First-principles data

1. Fe4Ni7Pd (P-1): r²SCAN unit cell volume 137.2 Å³, number of formula units Z 1
2. Ag1 I2 O6 (P21/c): r2SCAN+rVV10 unit cell volume 314.3 Å³, number of atoms in the cell 18
3. Mg2 O4 Zr1 (Imma): GGA-PBEsol unit cell volume (28 atoms) 330.5 Å³
4. CuZn3W4O16 (P2): r²SCAN unit cell volume 262.8 Å³, number of formula units Z 1
5. Tm2S3 (Ia-3): OFR2 unit cell volume 1903 Å³, number of formula units Z 16
6. Mg3 Se5 Zn2 (R-3m): DFT-LDA unit cell volume (hexagonal axes) 578.8 Å³, number of formula units Z 3
7. Ba1 Mn2 O4 (Pbcm): r²SCAN unit cell volume 370.4 Å³, number of atoms in the cell 28
8. Pt4CoCuAl6 (I4/mmm): PET-OMAD-S (machine-learned potential) unit cell volume 326.5 Å³, number of atoms in the cell 24, volume per atom 13.60 Å³